According to r²SCAN, Al16O32Sn7V (#8) (remark: the magnetic order is undecided) has a total magnetic moment of 3.00 μB per formula unit.
At the RPBE level, LaNiCoGe2 (I-4m2) shows a total magnetic moment of 1.39 μB per formula unit.
According to HSE, CrRhO3 (R32) has a total magnetic moment of 0.00 μB per formula unit.
According to HSE, FeMnPt2 (#119) (remark: another spin order may be lower) has a total magnetic moment of 0.81 μB per formula unit.
According to r²SCAN, Ce3O16Zr5 (#21) has a total magnetic moment of 0.00 μB per formula unit.
According to r²SCAN, BaO4Pd2 (#88) has a total magnetic moment of 1.99 μB per formula unit.
At the r2SCAN+rVV10 level, As4Se4 (#14) shows a total magnetic moment of 0.00 μB per formula unit.
According to r2SCAN+rVV10, Ba4ClFN2 (#166) has a total magnetic moment of 0.00 μB per formula unit.